Simulation summary

Mo3Ta (Fm-3m, No. 225) by PET-OMat-S (machine-learned potential) -> volume of the unit cell 260.8 Å³, number of formula units Z 4
Pb2MoO5 (C2/m) by r2SCAN+rVV10 -> unit cell volume 539.2 Å³, number of formula units Z 4, volume per atom 16.85 Å³
ZnHg2SeTe2 (I-4m2, No. 119) by HISS -> unit cell volume (Z = 2) 366.7 Å³, volume per atom 30.56 Å³
RuCo (Cmcm, No. 63) by PET-OMat-S (machine-learned potential) -> cell volume (Z = 4) 96.90 Å³